compound, space group, method, DOS near E_F (about ±0.4 eV) [states/eV per atom]
SnW₃Se₈, "Imm2, orthorhombic", WC, 0.226
Ba2Ag3ZnAl4, P-4m2, HSE06 hybrid DFT, 0.501